{"compound": "IrAl3", "space_group": "P63/mmc", "method": "r2SCAN", "remark": "without LO-TO splitting", "top optical phonon [cm-1]": 425}
{"compound": "ordered In0.4Al0.6As0.8Sb0.2", "space_group": "R3m, No. 160", "system": "cell parameters taken from In2Al3P4Sb", "method": "SevenNet-l3i5 (machine-learned potential)", "remark": "without LO-TO splitting", "top optical phonon [cm-1]": 389}
{"compound": "VTi2NbO8", "space_group": "Cmm2, No. 35", "method": "PET-OMat-S (machine-learned potential)", "remark": "without LO-TO splitting", "top optical phonon [cm-1]": 773}
{"compound": "BaGa2SiS6", "space_group": "P1, No. 1", "method": "r2SCAN", "remark": "without LO-TO splitting", "top optical phonon [cm-1]": 542}